Simulation summary

[r2SCAN+rVV10] Ca2AgAuBi2 in Pm: E_form = -0.70 eV per atom
[r2SCAN+U] CsRb3Mg2V2F12 in P63/mmc: E_form = -3.26 eV per atom
[GAM] La2P in Pnnm: E_form = -0.57 eV per atom
[r2SCAN+rVV10] Ca2PuI6 in C2/m: E_form = -1.68 eV per atom
[hybrid DFT (HSE06)] MnNi3Te3Se in R3m (remark: doubtful: it includes the strain energy of another functional's geometry): E_form = 0.03 eV per atom
[TM] MgCd6Se5Te2 in R3m (remark: doubtful: it includes the strain energy of another functional's geometry): E_form = -0.53 eV per atom
[DFT (r2SCAN)] La3Ir2Zn9 in Immm: E_form = -0.42 eV per atom
[DFT (r2SCAN)] Sn2VO4 in P42/mbc: E_form = -1.90 eV per atom
[r2SCAN+rVV10] CsDyW2O8 in Pccm: E_form = -2.80 eV per atom
[MACE-MPA-0 (machine-learned potential)] Cs2CuIrBr6 in Fm-3m: E_form = -0.96 eV per atom
[PET-OMAD-S (machine-learned potential)] CaGaN in P42/mmc: E_form = -0.50 eV per atom
[DFT (r2SCAN)] Mn3ZrN3 in P63/mmc: E_form = -0.83 eV per atom
[hybrid DFT (HSE06)] NbCu2Al in P4/mmm: E_form = -0.12 eV per atom
[r2SCAN+U] Cu8O7 in I-4m2: E_form = -0.67 eV per atom
[DFT (r2SCAN)] Ca2Ni3Si5 in Ibam: E_form = -0.60 eV per atom
[DFT (r2SCAN)] YRuPdSi2 in I-4m2: E_form = -0.97 eV per atom
[SOGGA] SrGe2I6 in C2/m (remark: doubtful: it includes the strain energy of another functional's geometry): E_form = -0.96 eV per atom
[r2SCAN+U+rVV10] Na2MnBr6 in P21/c: E_form = -1.15 eV per atom
[DFT (r2SCAN)] dititanium trioxide in C2/m: E_form = -3.14 eV per atom [experimental value: Ti2O3 (R-3c): formation enthalpy -1518 kJ/mol (298 K)]
[r2SCAN+rVV10] C2H8CaO6P2 in C2/c: E_form = -1.42 eV per atom
[hybrid DFT (HSE06)] copper(I) antimonide in P63/mmc (remark: doubtful: it includes the strain energy of another functional's geometry): E_form = -0.02 eV per atom [experimental value: Cu3Sb (phase not stated): formation enthalpy -2.5 kcal/mol (298 K)]
[r2SCAN+rVV10] TaVW2S8 in Pmm2: E_form = -1.00 eV per atom
[DFT (r2SCAN)] Zr2Be2Zn in P4/mbm: E_form = -0.27 eV per atom
[revTPSS] rock-salt PbTe in Fm-3m: E_form = -0.38 eV per atom [experimental value: formation enthalpy -70.8 kJ/mol (altaite, 298.15 K)]
[DFT (PBEsol)] HfVAg in P4/nmm: E_form = -0.02 eV per atom
[r2SCAN+rVV10] BiTeSe in C2/m: E_form = -0.28 eV per atom
[DFT (PBEsol)] Y5ScIr3Pd3 in Imm2: E_form = -0.86 eV per atom
[r2SCAN+rVV10] CdIn2F4 in I4/mmm: E_form = -2.17 eV per atom
[DFT (r2SCAN)] NaGdCu2F8 in I422: E_form = -2.90 eV per atom
[r2SCAN+U] BaMnO(BO3) in Pnma: E_form = -2.72 eV per atom
[r2SCAN+U] CuMo2O7 in P2/c: E_form = -1.64 eV per atom
[r2SCAN+rVV10] Mg0.25Mn0.75Se in F-43m, disordered solid solution: E_form = -1.03 eV per atom